DFT results

Calculations on the oxygen self-interstitial in ScZr3O [Pm-3m, No. 221] with DFT-r2SCAN yield a binding energy of one added O atom of 5.66 eV, a volume that one added O atom takes up of 2.5 Å³ and a change of the cell's net moment with one O atom added of 0.00 μB.